Computed values

| compound | space group | functional | remark | result |
|---|---|---|---|---|
| intermetallic BaIrGa | P4/nmm | r2SCAN+rVV10 | - | cell volume V (Z = 2) 156.7 Å³ |
| lutetium osmium silicide LuOs2Si2 | I4/mmm | PET-OMAD-S (machine-learned potential) | - | unit-cell volume 160.8 Å³; number of atoms in the cell 10; volume per atom 16.08 Å³ |
| Pt16BiAs | C2/m | DFT-HSE06 | - | cell volume V (Z = 2) 563.5 Å³ |
| intermetallic YCu2Be3 | P6/mmm | DFT-r2SCAN | - | unit cell volume (Z = 1) 77.04 Å³ |
| intermetallic MgNi2In | P4/mmm | rev-vdW-DF2 | - | unit-cell volume 58.22 Å³; number of atoms in the cell 4 |
| Y6AsPS4 | C2/m | optPBE-vdW | - | conventional cell volume (Z = 2) 533.9 Å³; volume per atom 22.25 Å³ |
| corundum-type Ti2O3 | R-3c | r2SCAN+rVV10 | - | volume of the conventional unit cell (hexagonal axes, 30 atoms) 307.5 Å³ |
| RbHI2 | I4/mcm | DFT-r2SCAN | - | cell volume (16 atoms) 611.2 Å³ |
| zinc-blende ZnS | F-43m | r2SCAN+rVV10 | - | unit cell volume 154.7 Å³; number of formula units Z 4 |
| copper magnesium cobalt oxide Cu3MgCo8O16 | C222 | r2SCAN+U | - | volume of the conventional unit cell 520.2 Å³; number of formula units Z 2 |
| intermetallic CoCd | P-6m2 | optB86b-vdW | - | unit cell volume (Z = 1) 30.46 Å³; volume per atom 15.23 Å³ |
| intermetallic TaNb | P21/m | HSEsol | - | cell volume V 70.53 Å³; number of formula units Z 2 |
| CaZnCo2F8 | Cmmm | r2SCAN+U | - | cell volume V (Z = 2) 302.6 Å³ |
| strontium rhodium phosphide SrRh2P2 | P3221 | r2SCAN+rVV10 | - | unit cell volume (Z = 3) 274.3 Å³ |
| K2ClBr | R-3m | PBEsol+D3(BJ) | - | volume of the unit cell (hexagonal axes, 12 atoms) 366.6 Å³ |
| intermetallic BaRh2Ga3 | P6/mmm | DFT-r2SCAN | - | conventional cell volume 116.4 Å³; number of formula units Z 1 |
| Mg3DyY2ZnSi2 | Amm2 | PET-OMat-S (machine-learned potential) | - | unit-cell volume (18 atoms) 389.6 Å³ |
| cobalt silicide Co5Si2 | C2/m | DFT-r2SCAN | - | volume of the unit cell 298.8 Å³; number of atoms in the cell 28 |
| intermetallic CrIr5 | Cmmm | r2SCAN+rVV10 | - | volume of the conventional unit cell (12 atoms) 165.6 Å³ |
| titanium gallium nitride Ti7GaN2 | Fm-3m | rMS-RPBEl | - | cell volume 570.1 Å³; number of atoms in the cell 40 |
| indium ruthenium oxide InRuO3 | Pnma | DFT-PBEsol | - | unit cell volume (20 atoms) 220.7 Å³ |
| Se | I41/acd | DFT-PBE | - | conventional cell volume 814.6 Å³; number of atoms in the cell 16; volume per atom 50.91 Å³ |
| nickel palladium platinum oxide Ni3PdPt2O9 | P-3 | r2SCAN+U | - | cell volume 315.0 Å³; number of formula units Z 2; volume per atom 10.50 Å³ |
| bismuth gold oxide BiAuO2 | C2/c | DFT-HSE06 | - | volume of the conventional unit cell 326.6 Å³; number of atoms in the cell 16 |
| tungsten niobium carbide WNb3C3 | R3m | DFT-HSE06 | - | cell volume V (hexagonal axes) 250.3 Å³; number of atoms in the cell 21; volume per atom 11.92 Å³ |
| lead hafnium titanium oxide Pb3HfTi2O9 | P-3m1 | MACE-MPA-0 (machine-learned potential) | - | cell volume V 199.3 Å³; number of formula units Z 1 |
| BAs | Fmm2 | rev-vdW-DF2 | - | unit-cell volume 150.6 Å³; number of formula units Z 4; volume per atom 18.82 Å³ |
| Fe3RhSi4 | R3 | DFT-HSE06 | doubtful | unit cell volume (hexagonal axes, Z = 3) 284.4 Å³ |
| SrCuAsN | P4/nmm | DFT-r2SCAN | - | conventional cell volume 136.6 Å³; number of atoms in the cell 8; volume per atom 17.08 Å³ |
| V4Ni2ZnB4 | Immm | DFT-r2SCAN | - | unit cell volume 212.5 Å³; number of atoms in the cell 22; volume per atom 9.660 Å³ |
| witherite (BaCO3) | - | DFT-PBEsol | - | unit cell volume (20 atoms) 298.6 Å³ |
| Ba2CuTeO6 | I4/mmm | DFT-r2SCAN | - | volume of the unit cell 272.6 Å³; number of formula units Z 2 |